First-principles data

formula	space group	functional	remark	total spin moment [μB per formula unit]
WMnO4	Cmcm	GGA-PBEsol	not the ground state	5.00
AgNb3F18	R-3	r²SCAN+rVV10	the magnetic order is undecided	2.00
HgCd2Cl6	P-1	r²SCAN+D4	-	0.00
Fe5Ga2Si	I4/mmm	GGA-PBEsol	other calculations of this phase find no net moment	2.39
BaMoWO6	P312	vdW-DF-C09	another spin order may be lower	2.00
GdCo2IrB2	Cmmm	r²SCAN	-	0.00
Hf3Ir3GeSi2	P-62m	r²SCAN	-	0.00
Ca2PrAs2Br	P-3m1	r²SCAN+rVV10	4f moments left out	0.00
Fe3As	Pm-3m	GGA-PBEsol	-	6.25
CrPCl	P-6m2	r²SCAN+rVV10	another spin order may be lower	3.00
Fe3TiO8	Immm	r²SCAN	-	0.00
La4Ga	P-42_1c	r²SCAN	-	0.00